With PBE+D3(BJ), we obtain for Bi3TeSe2 (space group P-3m1) a unit cell volume (Z = 2) of 365.0 Å³.
Calculations on AlTi<sub>2</sub>Si (space group P4/mmm) with N12 yield a conventional cell volume of 58.48 Å³ and a number of formula units Z of 1.
Calculations on ZnBeS<sub>2</sub> (space group R3m) with r²SCAN yield a cell volume V (hexagonal axes) of 203.8 Å³ and a number of formula units Z of 3.
Calculations on ZnBe3Te4 (space group I-42m) with r2SCAN+rVV10 yield a unit cell volume of 379.7 Å³, a number of atoms in the cell of 16 and a volume per atom of 23.73 Å³.